1. tetragonal BiInAu2Ba (space group I-4m2): r2SCAN+rVV10 bulk modulus 63 GPa
2. tetragonal Pd6CrV (space group P4/mmm): r²SCAN bulk modulus 174 GPa
3. trigonal Au2Ag3La4 (space group P-3m1): r²SCAN bulk modulus 60 GPa
4. cubic Be13Y (space group Fm-3c): r²SCAN bulk modulus 113 GPa
5. monoclinic UNiSr2O6 (space group P21/c): r2SCAN+U bulk modulus 130 GPa
6. monoclinic Sc2BaF8 (space group C2): r²SCAN bulk modulus 48 GPa
7. monoclinic CoCs3Cl7 (space group P21/c): r2SCAN+U+rVV10 bulk modulus 19 GPa
8. orthorhombic NiCaSi2 (space group Cmcm): HISS bulk modulus 105 GPa